First-principles data

[linear response in r2SCAN] Zr₃ZnO [Cmcm]: λep (r2SCAN) = 0.50